Ca2CuO2Cl2 (space group I4/mmm), face: (0 0 1)
functional: r²SCAN
relative area of the {001} form in the equilibrium morphology: 78.3 %